DFT results

| Formula | Symmetry | Case | Theory | Remark | Result |
|---|---|---|---|---|---|
| SnIn₃Ba₂ | Cm, #8 | - | r2SCAN | - | formation energy from the elements -0.6 eV atom⁻¹ |
| Zr2Co3 | Immm | - | r2SCAN | - | net magnetization 0.0 μB per atom |
| CrSi2-type tantalum digermanide | - | Ge–Ta antisite pair, charge: 0 | r2SCAN | - | E_f (close antisite pair) 3.87 eV |
| VZnAgSO₃ | P1, #1 | - | r2SCAN | - | formation energy from the elements -1.6 eV atom⁻¹ |
| polar orthorhombic hafnium oxide | Pca2₁, #29 | v_O–v_Hf pair | HSE06 | v_Hf–v_O(-6) may not be converged; v_Hf(-4) may not be converged; v_Hf can rearrange into a lower defect | pairing energy ((v_Hf–v_O)⁶⁻ formed from v_Hf⁴⁻ + v_O²⁻, isolated defects minus complex) -0.47 eV |
| Cr (100)/BaAgP (101̄0) interface | - | - | r2SCAN+rVV10 | this method failed a lab check: work of separation | work of interfacial separation 1.87 J/m2 |
| In₂CdCu₂Se₅ | Cm, #8 | (0 1 0)-oriented surface, 8.3 Å thick film | r2SCAN | - | avg. NN distance rNN 2.456 Å; z_max − z_min of the slab's atomic positions 7.006 Å; minimum distance between any two atoms 2.349 Å |
| Ti3Pd2Al3 | Pmmm | - | r2SCAN | - | formation energy from the elements -0.6 eV atom⁻¹ |
| PdNaPS₄ | I4/mcm, #140 | - | r2SCAN + SOC | The undoped crystal's own electrons and holes change the coefficient by 10 μV/K or more up to 10¹⁸ per cm³ at 900 K, and the second set's often at heavier doping and lower temperature too. Those values hang on the gap, and on giving electrons and holes the same relaxation time. r2SCAN usually makes a gap too narrow. HSE06 gives these bands a gap of 2.25 eV | thermopower of the undoped material at 900 K assuming DOS-proportional scattering -482 uV/K |
| Mo₇V₃ | C2/m, #12 | - | r2SCAN | - | imaginary part of the interband dielectric function at 3 eV 23; imaginary part of the interband dielectric function at 5 eV 16 |
| Fe₂Sr₃O₈ | R3̄m, #166 | - | r2SCAN+U | - | energy above the hull (EAH) 156 meV atom⁻¹; ρ_calc 4.71 g/cm3 |
| Al₄Y₃La | P4/mmm, #123 | - | r2SCAN | - | ρλ along the worst axis 25.8 ×10⁻¹⁶ Ω m² |
| C₁₂H₁₉Cl₃O₃Si₂ | P1̄, #2 | - | r2SCAN+rVV10 | - | energy separation between the two highest valence bands 0.03 eV |
| Ba₄Te₃Se | Cmmm, #65 | evaluated at temperature T = 300 K | r2SCAN+rVV10 | - | wavenumber below which modes carry 50% of the heat in a polycrystal with 100 nm grains 52 cm-1; wavenumber below which modes carry 90% of the heat in a polycrystal with 100 nm grains 86 cm-1 |
| Au₅Ti | Cmmm, #65 | at 20 GPa | HSE06 | - | atomic volume 16 A^3/atom |
| cubic gallium arsenide | - | - | the study of doping limits (r2SCAN, against HSE06's band edges) | - | n-type doping limit below the CBM -0.34 eV; p-type pinning energy relative to the VBM -0.92 eV |
| Rb2Hg2SnTe4 | C2/m | Hg on Sn's site, in the growth that favours it most | r2SCAN+rVV10 with HSE06 band edges | - | formation energy at the VBM for charge state +2 0.70 eV; formation energy at the VBM for charge state +1 0.75 eV; formation energy at the VBM for charge state 0 0.24 eV; formation energy at the VBM for charge state -2 2.44 eV |
| SnSeTe | C2/m | - | rVV10 | - | Debye temperature derived from elastic moduli 151.6 K |
| TiZr₂Pb₃O₉ | Cm, #8 | electrons in the conduction band | r2SCAN + SOC | - | Seebeck coefficient at 900 K and a carrier concentration of 1e+18 cm⁻³ -725 uV/K; Seebeck coefficient at 900 K and a carrier concentration of 1e+19 cm⁻³ -527 uV/K; Seebeck coefficient at 900 K and a carrier concentration of 1e+20 cm⁻³ -335 uV/K; Seebeck coefficient at 900 K and a carrier concentration of 1e+21 cm⁻³ -159 uV/K |
| RhSi (111) on rhombohedral MoS₂ (0001) | - | - | r2SCAN+rVV10 with HSE06 band edges | this method failed a lab check: a barrier's change between two metals on one substrate | barrier height ΦBn 0.601 eV; barrier height ΦBp 0.810 eV |
| Al₂Ti₆N | I4/mmm, #139 | (1 1 0)-oriented surface | r2SCAN | - | E_surf 1.9 J/m2 |
| Sn₄Ca₃Ba₂ | P2₁/c, #14 | - | r2SCAN | - | average Bader volume of Ba 31.1 Å³; average Bader volume of Ca 16.8 Å³; average Bader volume of Sn 50.3 Å³ |
| InSc₅Ge₂ | I4/mcm, #140 | - | r2SCAN | - | net magnetization 0.0 μB per atom |
| Fe₄MgCu₃O₁₂ | Im3̄, #204 | - | r2SCAN+U | - | minimum Cu–O interatomic distance 1.86 Å; minimum Fe–O interatomic distance 1.97 Å; minimum Mg–O interatomic distance 2.57 Å |
| SnPd₅As | P4/mmm, #123 | (1 0 0)-oriented surface, top layer half a layer of Pd₂Sn, then Pd₃As | r2SCAN | - | directionally averaged tensile surface stress 0.8 N/m |
| Zr3Pd4Sb4 | I-42m | - | r2SCAN | - | elastic stiffness constant C11 161 GPa; elastic stiffness constant C12 88.1 GPa; elastic stiffness constant C13 86.1 GPa; elastic stiffness constant C33 160 GPa; elastic stiffness constant C44 51.2 GPa; elastic stiffness constant C66 57.2 GPa |
| Y4PdPt5 | C2/m | - | r2SCAN | - | average Bader charge of Y 1.79 e; average Bader charge of Pd -0.46 e; average Bader charge of Pt -1.34 e |
| K2Pb(SeO4)2 | R-3m | - | r2SCAN | - | energy separation between the two highest valence bands 0.43 eV |
| Fe7InN2 | Fm-3m | - | r2SCAN | - | atomic volume 11 A^3/atom |
| CsCl-type potassium hydride | - | - | HSE06 | without LO-TO splitting | highest Γ-point phonon frequency 395 cm-1 |
| InPt₃Na₂ | R3̄m, #166 | - | r2SCAN | - | imaginary part of the interband dielectric function at 3 eV 11; imaginary part of the interband dielectric function at 5 eV 4.0 |
| AuSr₂As | Fm3̄m, #225 | - | r2SCAN+rVV10 shifted to the HSE06 gap | - | RI (long-wavelength limit) 4.39; electronic part of the relative permittivity (εel) 19.3; refractive index n (λ = 589 nm) 3.06; E_onset (direct absorption, α = 1/μm) 1.12 eV; theoretical E_onset − Eg 0.34 eV; E_onset (direct absorption, α = 10/μm) 1.16 eV |